DFT results

1. WLiSbO6 (Pbcn): r²SCAN shifted to the HSE06 gap refractive index along the a axis at 589 nm 2.09, refractive index for 589 nm light polarised parallel to the b-axis 2.02, c-axis refractive index at 589 nm 2.09
2. C6H12Cl4N2O2Sn (P-1): r²SCAN+rVV10 shifted to the HSE06 gap refractive index at 589 nm for light polarized at 40° to b 1.66, n at 589 nm along the indicatrix axis 33° from the crystallographic c axis 1.71, n (λ = 589 nm, E at 31° to a) 1.76
3. B2O3 (R-3c): r²SCAN+rVV10 shifted to the HSE06 gap n⊥c (λ = 589 nm) 1.68, c-axis refractive index at 589 nm 1.50 [expt.: B2O3 (phase not stated): refractive index = 1.648 (at 589 nm, in the basal plane), refractive index = 1.615 (at 589 nm, along c)]
4. VPaPbO5 (C2/c): r²SCAN shifted to the HSE06 gap n at 589 nm along the indicatrix axis 32° from the crystallographic c axis 2.29, refractive index for 589 nm light polarised parallel to the b-axis 2.38, n (λ = 589 nm, E at 56° to a) 2.46
5. CdPbSrO4 (P2/m): r²SCAN shifted to the HSE06 gap n (λ = 589 nm, E at 11° to a) 2.27, refractive index for 589 nm light polarised parallel to the b-axis 2.27, n at 589 nm along the indicatrix axis 10° from the crystallographic c axis 2.32
6. Bi3NaO4Br2 (Amm2): r²SCAN shifted to the HSE06 gap refractive index along the a axis at 589 nm 2.34, refractive index for 589 nm light polarised parallel to the b-axis 2.34, c-axis refractive index at 589 nm 2.20
7. PaMn3O6 (P1): r²SCAN+U shifted to the HSE06 gap refractive index at 589 nm for light polarized at 58° to b 2.12, n at 589 nm along the indicatrix axis 12° from the crystallographic c axis 2.47, n (λ = 589 nm, E at 15° to a) 2.55
8. Ca3BO3P (P6_3/mmc): r²SCAN shifted to the HSE06 gap n⊥c (λ = 589 nm) 2.36, c-axis refractive index at 589 nm 2.20
9. PtNiCaO4 (Imma): r²SCAN+U shifted to the HSE06 gap refractive index along the a axis at 589 nm 2.13, refractive index for 589 nm light polarised parallel to the b-axis 2.33, c-axis refractive index at 589 nm 2.27
10. ZnInGaTe4 (I-4): r²SCAN shifted to the HSE06 gap+SOC n⊥c (λ = 589 nm) 3.63, c-axis refractive index at 589 nm 3.50
11. ZrSb4O12 (I4/mmm): r²SCAN shifted to the HSE06 gap n⊥c (λ = 589 nm) 2.02, c-axis refractive index at 589 nm 2.06
12. PdAc2RaO5 (P4/mbm): r²SCAN shifted to the HSE06 gap n⊥c (λ = 589 nm) 2.15, c-axis refractive index at 589 nm 2.21
13. LiPdIrF6 (P-31c): r²SCAN shifted to the HSE06 gap n⊥c (λ = 589 nm) 2.40, c-axis refractive index at 589 nm 2.51
14. Pa2Pb3Se8 (C2/m): r²SCAN shifted to the HSE06 gap+SOC n (λ = 589 nm, E nearly ⊥ ab) 3.02, refractive index for 589 nm light polarised parallel to the b-axis 3.50, n (λ = 589 nm, E at 8° to a) 3.94
15. Ba9Nb2N12 (P-1): r²SCAN shifted to the HSE06 gap refractive index at 589 nm for light polarized at 33° to b 2.56, n (λ = 589 nm, E at 19° to a) 2.67, n at 589 nm along the indicatrix axis 18° from the crystallographic c axis 2.78
16. Pt2MgK2O6 (C2/m): r²SCAN shifted to the HSE06 gap refractive index along c* at a wavelength of 589 nm 1.96, refractive index along the a axis at 589 nm 2.24, refractive index for 589 nm light polarised parallel to the b-axis 2.25